LaNiCuIn5 in Imm2, #44 by r2SCAN => volume 22 Å³ per atom
CuFeO3 in R-3 by r2SCAN+U => hole mass (in the ab plane) 1.6 m_e, hole mass (along c) 3.1 m_e
SeS2 in C2, #5, uniaxial strain ε = +1% along [010] by r2SCAN+D3(BJ) => lattice constant a 7.657 Å, lattice constant c 4.591 Å, density 3.088 g/cm³, mean distance to the nearest neighbour 2.108 Å, shortest distance from Se to its first shell of neighbours 2.234 Å, longest distance from Se to its first shell of neighbours 2.234 Å
LaScTeO6 in P-31c, #163 by r2SCAN => density 5.33 g/cm³, energy above competing phases 7 meV/atom, cohesive energy 5.74 eV/atom
Hf2ZrNiPd3As4 in Pm, #6, free holes by r2SCAN + spin-orbit coupling (remark: The undoped crystal's own electrons and holes change the coefficient by 10 μV/K or more up to 10²⁰ per cm³ at 300 K, up to 10²¹ at 600 K and up to 10²¹ at 900 K, and the second set's often at heavier doping and lower temperature too. Those values, of which some even have their sign reversed, hang on the overlap, and on giving electrons and holes the same relaxation time. r2SCAN can close a real gap. HSE06 gives these bands no gap) => Seebeck coefficient at 300 K (doping 1e+18 per cm³) -5 μV/K, Seebeck coefficient at 300 K (doping 1e+19 per cm³) -5 μV/K, Seebeck coefficient at 300 K (doping 1e+20 per cm³) 1 μV/K, Seebeck coefficient at 300 K (doping 1e+21 per cm³) 27 μV/K
TlErS2 in R-3m, #166 by HSE06 (remark: 4f levels left out) => calculated band gap 1.9 eV
Ca2GeO4 in Fddd by r2SCAN => elastic constant (C11) 174 GPa, elastic constant (C12) 52.8 GPa, elastic constant (C13) 73.7 GPa, elastic constant (C22) 176 GPa, elastic constant (C23) 45.3 GPa, elastic constant (C33) 224 GPa
TiMoC in R3m, #160, (11-20) facet, film thickness 9.1 Å by LDA => work function 3.6 eV
Ag2FeF5 in Immm, #71 by r2SCAN+U => isochoric specific heat at 298 K 0.482 J/(g K)
Y2FeC2 in C2/m, +1.5% biaxial strain in the (001) plane by PBEsol => volume 15 Å³ per atom
Y2AuGe in Amm2, #38 by PET-OMAD-S (machine-learned potential) => formation energy -0.9 eV per atom
AgPdAl2 in Fm-3m, #225 by SevenNet-l3i5 (machine-learned potential) => lowest optical phonon at the zone centre (negative if imaginary) 69.30 cm⁻¹
C12H8FeMoN2O4 in P21/m by r2SCAN+rVV10 => effective density of valence states at 300 K 1.4e+20 per cm³, distance to the next valence band of its spin 0.13 eV, distance to the valence top of the other spin 1.40 eV
a-IGTO (Sn:In:Ga = 38:35:27) by r2SCAN+rVV10 (remark: a learned potential made the glass) => density 6.45 g/cm³
AuCoS2 in R-3m, #166 by r2SCAN => formation energy -0.5 eV per atom
B4C in Cm, #8, hydrogen substitutional on carbon (HC), on the 2a site, fractional coordinates 0.57, 0, 0.92 by DD-RSH-CAM => transition level above valence band (+1/0) 0.55 eV, transition level below conduction band (+1/0) 3.48 eV, transition level above valence band (0/-1) 1.13 eV, transition level below conduction band (0/-1) 2.89 eV